Calculated properties

| crystal | symmetry | theory | remark | result |
|---|---|---|---|---|
| Zr2PuLi2Se6 | C2/m | DFT (r2SCAN) | - | states at Fermi level with spin-orbit coupling 0.36 per eV per atom |
| WTi3C4 | I4/mmm | DFT (r2SCAN) | - | density 7.71 g/cm³; cohesive energy 7.35 eV/atom; states at Fermi level 0.271 per eV per atom |
| CaLaYAg | P4mm | DFT (r2SCAN) | - | elastic constant (C11) 59.9 GPa; elastic constant (C12) 16.2 GPa; elastic constant (C13) 23.7 GPa; elastic constant (C33) 44.9 GPa; elastic constant (C44) 22.0 GPa; elastic constant (C66) 15.6 GPa |
| Nd2MnReSn2 | P-4m2 | PET-OMat-S (machine-learned potential) | - | bulk modulus 76 GPa |
| AuPt3La2Si4 | P-4m2 | DFT (r2SCAN) | - | bulk modulus 147 GPa |
| InZnBrCl2 | P21/m | r2SCAN+rVV10 | - | electron density of states mass 1.6 m_e; effective density of conduction states at 300 K 5e+19 per cm³; distance to the next conduction band 0.15 eV; hole mass 1.5 m_e; hole density of states mass 2.8 m_e; effective density of valence states at 300 K 1.2e+20 per cm³ |
| CuRh5Y2Si2 | P4/mbm | DFT (r2SCAN) | - | electrons per atom (filled shells, Y 4d) 2.0; band centre from the Fermi level (filled shells, Y 4d) -3.10 eV; electrons per atom (filled shells, Rh 4d) 8.4; band centre from the Fermi level (filled shells, Rh 4d) -2.73 eV; electrons per atom (filled shells, Cu 3d) 9.7; band centre from the Fermi level (filled shells, Cu 3d) -2.15 eV |
| Bi2Sn2Cd | I4/mmm | r2SCAN+rVV10 | - | volume 34.5 Å³/atom |
| VMnCsF6 | P312 | SevenNet-0 (machine-learned potential) | - | volume 19.9 Å³/atom |
| Mg3O2Se | Immm | r2SCAN+D3(BJ) | - | lowest optical phonon at the zone centre (negative if imaginary) -200.5 cm⁻¹; mean electronic relative permittivity 4.122; long-wavelength refractive index (mean over directions) 2.030 |
| MgCu6S6 | R-3m | DFT (r2SCAN) | - | colour CIELAB (L*) 49; colour CIELAB (a*) -3; colour CIELAB (b*) -8; colour CIELAB (C*) 9 |
| CaLa2PdAu5In3 | I-4m2 | r2SCAN, for the best-conducting or the mean polarisation | above a zero of ε1 at 2.94 eV that is too damped to count | energy of the lowest plasmon for the best-conducting or the mean polarisation 11.77 eV |